Calculated properties

Ge$_{2}$LaY (space group Pmc2$_{1}$, no. 26); r²SCAN; bare plasma frequency ω$_{pl}$ 3.14 eV; √⟨v_F²⟩ 4.23 ×10⁵ m/s; electrical resistivity times electron MFP 21.8 ×10⁻¹⁶ Ω m²; lowest plasma frequency ω$_{p}$ 2.13 eV; maximum plasma energy ħω_p 4.43 eV; ρ × λ (best axis) 11.3 ×10⁻¹⁶ Ω m²
VAgGa (space group P21/m); r²SCAN; bare plasma frequency ω$_{pl}$ 2.99 eV; √⟨v_F²⟩ 4.11 ×10⁵ m/s; electrical resistivity times electron MFP 24.3 ×10⁻¹⁶ Ω m²; lowest plasma frequency ω$_{p}$ 1.30 eV; maximum plasma energy ħω_p 4.33 eV; ρ × λ (best axis) 12.3 ×10⁻¹⁶ Ω m²